First-principles data

Crystal  Theory  Work per unit area to separate the interface into two free surfaces [J m⁻²]  Smallest cross-interface atomic separation [angstrom]  Interface dipole potential step ΔV [eV]
SrSiO3(11-1)/NdN(100) interface  r2SCAN+rVV10  0.57  2.35  0.08